Compound; Symmetry; Method; Remark; Result
Mg3O4V; Pm-3m; r²SCAN+U; -; "volume of the unit cell 76.40 Å³; number of atoms in the cell 8; volume per atom 9.550 Å³"
Al3GaInN5; R3m; GGA-PBEsol; -; "volume of the unit cell (hexagonal axes) 348.2 Å³; number of formula units Z 3"
Mg3CdO4; R-3m; PBEsol+D3(BJ)+U; -; "volume of the unit cell (hexagonal axes) 239.9 Å³; number of atoms in the cell 24"
B7NP6; I-4m2; HSE; -; "volume of the unit cell 298.9 Å³; number of formula units Z 2; volume per atom 10.67 Å³"
Mg2Zn3O5; Imm2; GGA-PBE; -; volume of the unit cell (20 atoms) 245.2 Å³
MgSb2O6; P-31m; HSE; -; "volume of the unit cell 105.1 Å³; number of formula units Z 1"
BaGdSi4; Immm; SevenNet-0 (machine-learned potential); doubtful: it relaxed to a cell whose proportions differ from the given one's by over 8%; "volume of the unit cell 271.1 Å³; number of formula units Z 2"
ZrRhGa; Pnma; HSE; -; volume of the unit cell (Z = 4) 203.4 Å³
Al3AsN2; R32; r²SCAN+rVV10; -; volume of the unit cell (hexagonal axes, Z = 6) 720.7 Å³
Cs2AlHF4; P4/mmm; r²SCAN; -; "volume of the unit cell 165.7 Å³; number of formula units Z 1"
ordered TiPtNiIn0.5Al0.5; P-4m2; r²SCAN+rVV10; -; "volume of the unit cell 116.2 Å³; number of atoms in the cell 8; volume per atom 14.52 Å³"
S5Se2Zn7; C2/m; GGA-PBEsol; -; "volume of the unit cell 464.4 Å³; number of atoms in the cell 28; volume per atom 16.59 Å³"
Ag3LaSb2; P4/nmm; r²SCAN+rVV10; -; "volume of the unit cell 558.7 Å³; number of formula units Z 4"
In3Pt12Ti; P4/mmm; r²SCAN; -; volume of the unit cell (16 atoms) 254.1 Å³
C2TaW; R-3m; GGA-PBE; -; "volume of the unit cell (hexagonal axes) 130.3 Å³; number of formula units Z 3"
CoCuMgNiSe4; P6_3/mmc; r²SCAN+rVV10; -; volume of the unit cell (Z = 4) 556.5 Å³
LiAlTi2O6; R3; r²SCAN; -; volume of the unit cell (hexagonal axes, 30 atoms) 286.2 Å³
InMgPtRu; P4/mmm; SevenNet-0 (machine-learned potential); doubtful: it relaxed to a cell whose proportions differ from the given one's by over 8%; "volume of the unit cell 266.7 Å³; number of formula units Z 4"
AlF12V2; P2_1; r²SCAN+U+rVV10; -; "volume of the unit cell (30 atoms) 347.1 Å³; volume per atom 11.57 Å³"
Co4Si3Zn; R3; r²SCAN; -; volume of the unit cell (hexagonal axes, 24 atoms) 263.3 Å³
Mg3Se4Zn; Cm; GGA-PBE; -; "volume of the unit cell 416.8 Å³; number of formula units Z 2"
MnPd3Ge2; Pnma; r²SCAN; -; "volume of the unit cell 361.2 Å³; number of atoms in the cell 24"
Cl2P2TiZr; Pmm2; PBE+D3(BJ); -; "volume of the unit cell 128.5 Å³; number of formula units Z 1; volume per atom 21.42 Å³"
manganese monoselenide (MnSe); P4/nmm; r²SCAN; -; volume of the unit cell (Z = 2) 99.00 Å³
Ba2O6PbTi; Amm2; r²SCAN+rVV10; -; "volume of the unit cell 288.0 Å³; number of atoms in the cell 20"
Cr6S; P-31m; r²SCAN+rVV10; -; "volume of the unit cell (7 atoms) 84.45 Å³; volume per atom 12.06 Å³"
Ag4As2Sr; R-3m; r²SCAN; -; volume of the unit cell (hexagonal axes, Z = 3) 441.0 Å³
HgIn2SeTe3; Cm; HSE12; -; "volume of the unit cell 481.5 Å³; number of formula units Z 2; volume per atom 34.39 Å³"
Ir3Zn5; I4/mmm; r²SCAN; -; "volume of the unit cell 217.1 Å³; number of formula units Z 2"
AlBN3Y; P3m1; LDA; -; "volume of the unit cell 64.88 Å³; number of formula units Z 1; volume per atom 10.81 Å³"
Pd4Se5Te5Zr; P3m1; r²SCAN+rVV10; -; volume of the unit cell (15 atoms) 351.1 Å³
As2CaIn2; R-3m; r²SCAN+rVV10; -; volume of the unit cell (hexagonal axes, 15 atoms) 397.5 Å³